## Ca4Cu4As2BiSb in Imm2
HSEsol results
cell volume (Z = 2): 516.7 Å³

## Hg2SeTe in P3m1
GGA-PBEsol results
cell volume: 253.2 Å³
number of formula units Z: 2

## MnAu2 in I4/mmm
GGA-PBE results
cell volume V: 102.2 Å³
number of formula units Z: 2

## Tl2Ba3O6 in I4/mmm
r2SCAN+rVV10 results
cell volume V: 400.0 Å³
number of atoms in the cell: 22

## Ba2Cu2STeF2 in P4mm
PET-MAD-S 1.6 (machine-learned potential) results
cell volume (Z = 1): 167.9 Å³

## Sr2SnHfO6 in P4/mmm
GGA-PBE results
volume of the unit cell (10 atoms): 140.4 Å³

## MgZnSSe in R3m
GGA-PBEsol results
conventional cell volume (hexagonal axes): 270.3 Å³
number of atoms in the cell: 12
volume per atom: 22.52 Å³

## NiPd2As4 in C2/m
r²SCAN results
cell volume (14 atoms): 234.9 Å³

## Pb2Cl5F in I4mm
HSE results
conventional cell volume: 563.1 Å³
number of atoms in the cell: 16
volume per atom: 35.19 Å³

## FeTi5Sn2O16 in Pmmm
r2SCAN+U results
cell volume V: 260.4 Å³
number of formula units Z: 1
volume per atom: 10.85 Å³

## K2ZnSiTe4 in C2/c
r²SCAN results
volume of the unit cell: 2265 Å³
number of formula units Z: 8

## NaPdPCl6 in P-1
r2SCAN+rVV10 results
unit cell volume (18 atoms): 491.2 Å³